Simulation summary

Within r2SCAN with HSE06 band edges, Zn on Si's site in clinopyroxene ZnSiO3 (C2/c) (remark: further charges may be stable) is found to have a zero-phonon line for electron capture in charge state -1 of 2.79 eV, a lattice relaxation energy for electron capture by the -1 charge state of 0.97 eV, an average phonon energy for electron capture in charge state -1 of 57 meV, a S (Huang–Rhys, lower bound) for e⁻ capture at q = -1 of 17.0, a classical activation energy for non-radiative electron capture by a centre of charge -1 of 0.85 eV and a PL peak position for radiative electron capture by the -1 charge state of 1.82 eV.

C20H14CdO10 (No. 2) was studied in r2SCAN+rVV10, where its O 2p electron count per atom (filled states) equals 4.7 and its occupied O 2p band center relative to the valence band maximum equals -3.68 eV.

Within r2SCAN, Ca(HF2)2 (Fddd) is found to have an average Ca Bader charge of 1.72 e, an average H Bader charge of 0.74 e and an average F Bader charge of -0.80 e.

Within r2SCAN, Au6PtPd2 (No. 12) is found to have an unscreened Drude plasma frequency ħω_p of 6.07 eV, a smallest principal value of unscreened ħω_p of 5.56 eV, a plasmonic FOM (−Re ε/Im ε) at 633 nm of 0.57, a solar absorptivity of the opaque material of 33 %, a VLT (10 nm film) of 28 % and a width of the photon-energy range with hyperbolic dispersion of 0.00 eV.

Within r2SCAN+rVV10 shifted to the HSE06 gap, SnBiCsCl6 (No. 149) is found to have a lowest photon energy with direct absorption coefficient α_dir ≥ 1 μm⁻¹ of 3.97 eV, a calculated absorption onset relative to the band gap of 0.23 eV, a lowest photon energy with direct absorption coefficient α_dir ≥ 10 μm⁻¹ of 4.97 eV, a 589 nm absorption coefficient due to k-conserving transitions of 0.00 per μm and an ideal solar cell efficiency for a 0.5 μm thick absorber with direct absorption only of 0.1 %.

Within PBEsol, SnFe2Ti (No. 123) is found to have a bulk modulus B of 201 GPa.

GaIn4As4Sb (No. 119) was studied in PBE0, where its calculated minimum direct band gap equals 0.715 eV.

Within r2SCAN, amorphous Ta69Si23Al8 oxide (remark: a learned potential made the glass) is found to have a DC dielectric constant of 12.010.

CdSnAs2 (100) grown on CuInTe2 (001), fit 2 was studied in r2SCAN+rVV10 (remark: not checked against measurements), where its VBO (CdSnAs2 relative to CuInTe2) equals -0.67 eV and its CBO (CdSnAs2 relative to CuInTe2) equals -0.96 eV.

Tl3Fe (No. 136) was studied in HSE06, where its maximum atom-resolved spin moment equals 3.193 Bohr magnetons.

Within r2SCAN+rVV10 shifted to the HSE06 gap, La2Se3 (P-3m1) is found to have a calculated absorption onset relative to the band gap of 0.10 eV, a lowest photon energy with direct absorption coefficient α_dir ≥ 10 μm⁻¹ of 2.99 eV, a 589 nm absorption coefficient due to k-conserving transitions of 0.00 per μm and an ideal solar cell efficiency for a 0.5 μm thick absorber with direct absorption only of 9.9 %.

InGeTe2 (No. 166) (uniaxial strain ε = -1% along [1-100]) was studied in r2SCAN, where its cell length a equals 4.279 Å, its c lattice constant equals 21.24 Å, its mass density equals 6.506 g/cm3, its mean nearest-neighbour distance equals 3.016 Å, its shortest bond length from Te to its first coordination sphere equals 2.993 Å and its distance from Te to its farthest first-shell neighbor equals 3.100 Å.

TiLiRb2F6 (No. 71) was studied in r2SCAN+U shifted to the HSE06 gap, where its index of refraction along a at a wavelength of 589 nm equals 1.52, its index of refraction for b-polarized light (589 nm) equals 1.52 and its n (E ∥ c, λ = 589 nm) equals 1.51.

Zr5Si2As2 (No. 64) was studied in r2SCAN, where its V_zz at the Si nucleus equals 2.39 ×10²¹ V/m², its EFG asymmetry parameter η at the Si site equals 0.25, its V_zz at the As nucleus equals 3.78 ×10²¹ V/m², its EFG asymmetry parameter η at the As site equals 0.65, its As quadrupolar coupling constant C_Q (absolute value) equals 28.4 MHz and its As NQR frequency ν_NQR (highest line) equals 15.2 MHz.

RbBrCl2 (P63/mmc) was studied in the Bethe-Salpeter equation (on r2SCAN's bands), where its BSE binding energy of the lowest singlet exciton equals 1.863 eV, its singlet–triplet energy gap ΔE_ST equals 553.8 meV, its energy difference ΔE between the first non-dark singlet state and the lowest singlet state equals 841 meV and its splitting between the lowest singlet and the lowest bright exciton equals 1247 meV.

Within r2SCAN, FrRh5S8 (C2/m) is found to have an E_f of -0.69 eV atom⁻¹.

When CuNd2O4 (I4/mmm) is measured, a = 3.944 Å (tetragonal). T′-CuNd2O4 was studied in optB86b-vdW, where its cell length a equals 3.953 Å and its c lattice constant equals 12.223 Å.

A (100) slab of IrCuS2 (No. 12) (11.7 Å thin film) was studied in HSE06, where its surface ionization energy equals 4.25 eV.

Ti2N2S (No. 139) was studied in PBEsol, where its softest optical mode frequency at q = 0 (negative if unstable) equals 81.31 cm-1.

Within r2SCAN+rVV10, Rb3AsS4 (No. 217) is found to have an energy above the hull (EAH) of 51 meV/atom, a cohesive energy of 3.25 eV atom⁻¹ and a mass density of 3.11 g/cm3.

Within r2SCAN+rVV10, C7H8O3 (P21/c) is found to have a ⟨V_Bader⟩(C) of 8.3 Å3, a ⟨V_Bader⟩(H) of 5.5 Å3 and a ⟨V_Bader⟩(O) of 15.9 Å3.

Within r2SCAN+rVV10, HfCs2I5Cl (No. 107) is found to have a V_zz at the Cs nucleus of 1.67 ×10²¹ V/m², an EFG asymmetry parameter η at the Cs site of 0.19, a Cs quadrupolar coupling constant C_Q (absolute value) of 0.139 MHz, a Cs NQR frequency ν_NQR (highest line) of 0.030 MHz, a V_zz at the Hf nucleus of -11.9 ×10²¹ V/m² and an EFG asymmetry parameter η at the Hf site of 0.00.

Within r2SCAN-L, GaFe6Si (No. 187) is found to have an E_f of -0.14 eV atom⁻¹.

Within optB88-vdW, C5H13Cl3N2Cd (P21) (on the lattice of C5H13Cl3N2Zn) is found to have a calculated E_gap of 4.46 eV.

Within r2SCAN, Mg23Y6Te (No. 225) is found to have an average Y Bader charge of 1.30 e, an average Mg Bader charge of -0.26 e and an average Te Bader charge of -1.80 e.

GaInAsSb (No. 47) was studied in vdW-DF3-opt2, where its electronic density of states near the Fermi level (within about 0.2 eV) equals 0.494 states/eV per atom and its average Fermi velocity equals 7.301 10⁵ m/s.

AuLaSe2 (No. 12) was studied in HSE06, where its calculated E_gap equals 1.89 eV.

Ru5VNb4 (No. 123) was studied in r2SCAN, where its atomic volume equals 15.4 Å³/atom.

Bi4Sb2S9 (No. 15) was studied in r2SCAN+rVV10 (remark: without LO-TO splitting), where its top zone-centre optical mode equals 310 cm-1.

La4Ni2Sn5 (C2/m) was studied in r2SCAN, where its La 5d electron count per atom (filled states) equals 2.2, its band center ε_5d − E_F of occupied La states equals -1.99 eV, its La 4f electron count per atom (filled states) equals 0.1, its band center ε_4f − E_F of occupied La states equals -1.40 eV, its Ni 3d electron count per atom (filled states) equals 8.9 and its band center ε_3d − E_F of occupied Ni states equals -1.63 eV.

Within r2SCAN, Ag4MgSb (No. 12) is found to have an atomic volume of 19.0 Å³/atom.

CuNiMnO4 (Imma) was studied in r2SCAN+U, where its mass density equals 5.68 g/cm3, its ΔE vs. competing phases equals 50 meV/atom and its electronic density of states at the Fermi level N(E_F) equals 0.26 per eV per atom.